Computed values

## Li₄SrN₂ (lithium strontium nitride) in Pmmm
r²SCAN results
net moment: 0.00 μB per formula unit

## RhPtGa intermetallic in Pnma
r²SCAN results
total spin moment: 0.32 μB/formula unit

## Cu₄Mn₂O₈TeZn in C2/m
r²SCAN+U results
total magnetic moment: 0.00 μB per formula unit

## Mn₅Si (manganese silicide) in P4/mmm
LDA results
total magnetic moment: 0.00 μB/formula unit

## Pd₁₃Se₂ (palladium selenide) in P1̄
r²SCAN results
magnetic moment: 0.00 μB/formula unit

## LaNbO₆Te in P1̄
r²SCAN results
net magnetic moment per formula unit: 0.00 μB

## VNbO₄ (vanadium niobium oxide) in P2₁
HSE06+D3(BJ) results
remark: another spin order may be lower
net moment: 2.00 μB/formula unit

## PrTeSe2 in Cmcm
r²SCAN+D4 results
remark: 4f moments left out
magnetic moment: 0.00 μB per formula unit

## HfMnNi₄ intermetallic in F4̄3m
r²SCAN results
magnetic moment: 4.9 μB per formula unit

## W₅Mo₃ intermetallic in P4/mmm
r²SCAN results
total spin moment: 0.00 μB per formula unit

## MnO₂ (manganese oxide) in Fd3̄m
N12-SX results
remark: not the ground state
magnetic moment per formula unit: 3.0 μB

## Ni₂HfO₄ (nickel hafnium oxide) in I4₁/amd
r²SCAN+U results
net moment: 4.00 μB/formula unit

## Li₂Pt₂In intermetallic in R3̄m
r²SCAN+rVV10 results
magnetic moment: 0.00 μB per formula unit

## Fe₂Co₄PdPt₅ intermetallic in Cm
PBEsol results
remark: another spin order may be lower
net magnetic moment per formula unit: 14.57 μB

## CsRhF₄ (cesium rhodium fluoride) in I4/mcm
r²SCAN results
net magnetic moment per formula unit: 0.00 μB

## Fe₃Te (iron telluride) in Immm
r²SCAN+rVV10 results
remark: the magnetic order is undecided
net magnetic moment: 8.1 μB per formula unit